Calculations on cubic CsKNaUCl6 in No. 216 with HSE06 (remark: another spin order may be lower) yield a net magnetic moment of 3.0 μB/formula unit.
Calculations on Cr2InGaO6 in Pm with WC (remark: another spin order may be lower) yield a net magnetic moment of 5.99 μB/formula unit.
Calculations on tetragonal Mn3P in No. 82 with r2SCAN (remark: other calculations of this phase find no net moment) yield a net magnetic moment of 9.40 μB/formula unit.
With r²SCAN+rVV10, we obtain for monoclinic CsEuAsTe3 in No. 14 (remark: the magnetic order is undecided) a net magnetic moment of 0.00 μB/formula unit.
Calculations on tetragonal TiMn3Ir2Al2 in No. 115 with r2SCAN yield a net magnetic moment of 0.00 μB/formula unit.
Calculations on orthorhombic EuIr3Pb6 in No. 63 with PBE+U yield a net magnetic moment of 0.00 μB/formula unit.
Calculations on AgBr2 in R-3m with HSEsol yield a net magnetic moment of 0.00 μB/formula unit.
Calculations on tetragonal Sr3Ag2O6 in No. 139 with HSE06 (remark: the magnetic order is undecided) yield a net magnetic moment of 0.00 μB/formula unit.
Calculations on orthorhombic Fe3Co2 in No. 69 with r2SCAN (remark: another spin order may be lower) yield a net magnetic moment of 11.93 μB/formula unit.
Calculations on tetragonal NaCr2PaO8 in No. 119 with r2SCAN yield a net magnetic moment of 0.00 μB/formula unit.
With HSE06+D3, we obtain for monoclinic Tl2Hg3Se4 in No. 15 a net magnetic moment of 0.00 μB/formula unit.
Calculations on Ca2Fe7O11 in C2/m with r²SCANh yield a net magnetic moment of 0.00 μB/formula unit.
Calculations on monoclinic KSc2NbS4 in No. 13 with r2SCAN yield a net magnetic moment of 0.00 μB/formula unit.
With LAK, we obtain for NaVSi2O6 in C2/c (remark: in its own antiferromagnetic order) a net magnetic moment of 0.00 μB/formula unit.
With vdW-DF, we obtain for tetragonal BaSrFe2O6 in No. 123 a net magnetic moment of 7.21 μB/formula unit.
Calculations on rhombohedral ZrTaCN in No. 160 with r2SCAN yield a net magnetic moment of 0.00 μB/formula unit.